DFT results

r²SCAN gives the (11-20) surface of Y4ZnC2Bi (P-6m2) (3.6 Å film) a vacuum work function of 2.35 eV.
r2SCAN+rVV10 predicts that orpiment (As2S3) has a phonon cut-off frequency ν_max of 399 1/cm, a centroid of the phonon DOS of 209 1/cm, a Debye temperature θ_D from the average phonon frequency of 401 K, a largest frequency gap in the phonon band structure of 73 1/cm, a zero-point vibrational energy (ZPVE) of 38.8 meV/atom and a specific heat at constant volume at 298 K of 0.457 J/(g K). In the lab, As2S3 (amorphous) shows a Debye temperature of 450 K (calorimetric, glass, from Cp-T curves up to Tg, ±50 K, heat capacity curves).
PBEsol+Gutzwiller gives tetragonal Ni5Rh6Be5 (P4/mmm) a m*/m_band (Gutzwiller approximation) of 1.37, a Sommerfeld constant per mole of formula units from the Gutzwiller method of 47.8 mJ/(mol K²) and an RMS local magnetic moment along one axis on the most magnetic site (Gutzwiller approximation) of 1.86 Bohr magnetons.
r²SCAN predicts that CaMnIrSi2 (I-4m2) has an EFG V_zz (Si) of 1.31 ×10²¹ V/m² and a η_Q(Si) of 0.87.
r²SCAN gives La3In (I4/mmm) a resistivity–mean free path product along the worst axis of 14.6 ×10⁻¹⁶ Ω m² and a current spin polarisation P of 9 %.
r2SCAN+rVV10 gives triclinic C13H10CuN2O6 (P-1) an avg. Bader vol. (N) of 12.7 Å3, an avg. Bader vol. (H) of 4.7 Å3, an avg. Bader vol. (Cu) of 10.7 Å3, an avg. Bader vol. (C) of 8.8 Å3 and an avg. Bader vol. (O) of 15.3 Å3.
PET-MAD-S 1.6 (machine-learned potential) gives trigonal Sc2HfIr2 (P-3m1) (+2.25% uniaxial strain along [11-20], other dimensions held) a lowest zone-center optical phonon frequency (negative if imaginary) of 110.0 1/cm.
HSE gives Bi2CoGaO6 (Cm) a maximum absolute site-projected moment within Co spheres of 2.83 Bohr magnetons and a maximum absolute site-projected moment within O spheres of 0.38 Bohr magnetons.